LiBeAs (P4/nmm) / hybrid DFT (HSE06) / formation energy: -0.57 eV/atom
HfPdCdZn (Pmmm, No. 47) / DFT (PBEsol) / formation energy: -0.27 eV/atom